{"compound": "CuSnF6", "space_group": "P-1", "system": "at 300 K", "method": "r²SCAN", "cutoff frequency for 50% of the phonon heat transport [cm^-1]": 58, "cutoff frequency for 90% of the phonon heat transport [cm^-1]": 192}
{"compound": "MgNi2In2", "space_group": "P-3m1", "method": "r²SCAN", "R(450 nm) [%]": 48, "R(550 nm) [%]": 45, "R(633 nm) [%]": 39, "R(650 nm) [%]": 40}
{"compound": "AcZn2VN4", "space_group": "I-42m", "system": "(100) surface, 5.3 Å film", "method": "BEEF-vdW", "calculated lowest direct band-gap energy E_dir [eV]": 0.550}
{"compound": "MgCuAs", "space_group": "P4/nmm", "system": "mobile electrons", "method": "HSE06 + SOC", "thermopower at 300 K for a doping level of 1e+18 cm⁻³ [μV/K]": -295, "thermopower at 300 K for a doping level of 1e+19 cm⁻³ [μV/K]": -251, "thermopower at 300 K for a doping level of 1e+20 cm⁻³ [μV/K]": -88, "thermopower at 300 K for a doping level of 1e+21 cm⁻³ [μV/K]": -27}
{"compound": "V2Pd9Sn", "space_group": "P4/mmm", "method": "r²SCAN", "magnetic moment per atom [μB/atom]": 0.0}
{"compound": "Gd2Re2C3", "space_group": "C2/m", "method": "r²SCAN", "cell volume per atom [A^3/atom]": 15}
{"compound": "Pt(111) [Fm-3m]/HoRh(111) [Pm-3m] interface", "method": "r2SCAN+rVV10", "interfacial work of separation [J/m²]": 4.06, "shortest film–substrate distance [Å]": 2.68, "contact potential V_c [eV]": 1.87}
{"compound": "SrCaSe2", "space_group": "P4/nmm", "system": "Mn on Ca's site", "method": "HSE06", "(1+/0) CTL above the VBM [eV]": 0.10, "donor ionization energy (1+/0) [eV]": 2.89}
{"compound": "TbRu2Si2", "space_group": "I4/mmm", "method": "r²SCAN", "NN Ru–Si separation [Å]": 2.36, "NN Tb–Ru separation [Å]": 3.17}
{"compound": "CuHg2TeO6", "space_group": "C2/m", "method": "r2SCAN+U", "absolute local spin moment on Cu including SOC [Bohr magnetons]": 0.70}
{"compound": "Im-3m Mo(100) on I4/mmm Ba2SnO4(001)", "method": "r2SCAN+rVV10 with HSE06 band edges", "remark": "this method failed a lab check: a barrier's change between two metals on one substrate", "n-type barrier height [eV]": 0.623, "p-type barrier height [eV]": 3.80}
{"compound": "BaTiCuAs2", "space_group": "I-4m2", "system": "dilute Cr dopant", "method": "r²SCAN", "remark": "it replaces Ti; with a chemical potential of -1.73 eV for the replaced atom", "solution energy relative to the elemental solute [eV]": -1.03}
{"compound": "TlMgVO4", "space_group": "F-43m", "method": "r²SCAN", "E_f [eV atom⁻¹]": -2.3}
{"compound": "Ti6Ga2N", "space_group": "P4/mmm", "system": "neutral N vacancy, N-rich", "method": "r²SCAN", "defect formation energy [eV]": 4.1}
{"compound": "N24Si76 glass (mass density 2.463 g cm⁻³)", "method": "r2SCAN with HSE06's shift", "remark": "a learned potential made the glass; this method failed a lab check: refractive index", "real part of the refractive index at 633 nm": 3.666}
{"compound": "Ag5Br4Cl2", "space_group": "C2/m", "method": "r2SCAN+rVV10", "ρλ product along the least favorable axis [×10⁻¹⁶ Ω m²]": 171}
{"compound": "TaNbCrMn", "space_group": "P4mm", "method": "r2SCAN + SOC", "spin magnetization μ₀M [T]": 0.14}
{"compound": "Tm2CuB4O10", "space_group": "P21/c", "system": "at 600 K", "method": "r²SCAN", "size of cubic forces relative to harmonic forces in per cent for classical thermal motion": 16, "Γ_4ph as a percentage of Γ_total for heat-carrying phonons": 8, "wave-like tunneling share of κ_L in percent": 23}
{"compound": "Pt2AgGa", "space_group": "P4/mmm", "method": "TM", "cell volume per atom [A^3/atom]": 15}
{"compound": "inverse spinel Mg2SnO4", "space_group": "Imma", "system": "Li on Mg's site, site 4e at 0 0.25 0.64, in the growth that favours it most", "method": "r2SCAN with HSE06 band edges", "remark": "further charges may be stable", "formation energy at the VBM for charge state +1 [eV]": 2.32, "formation energy at the VBM for charge state 0 [eV]": 1.68, "formation energy at the VBM for charge state -1 [eV]": 3.32}
{"compound": "Pd8Cu2Bi", "space_group": "C2/m", "method": "r²SCAN", "remark": "metallic, and in good metals electrons carry most of the heat", "B/G": 3.94, "longitudinal elastic wave velocity (v_l) [km s⁻¹]": 4.29, "transverse sound velocity [km s⁻¹]": 1.87, "average sound speed v_avg [km s⁻¹]": 2.11, "Debye temperature θ_D [K]": 254, "minimum lattice thermal conductivity [W/mK]": 0.73}
{"compound": "V6CrGe", "space_group": "Amm2", "method": "r²SCAN", "stiffness coefficient c44 [GPa]": 69.7, "stiffness coefficient c55 [GPa]": 74.6, "stiffness coefficient c66 [GPa]": 38.6}
{"compound": "CoAsTe", "space_group": "Pmn21", "method": "r²SCAN", "real dielectric function ε_1(633 nm)": 20, "imaginary dielectric function ε_2(633 nm)": 23}
{"compound": "AlGe", "space_group": "P-1", "method": "PET-OMat-S (machine-learned potential)", "E_f [eV atom⁻¹]": 0.0}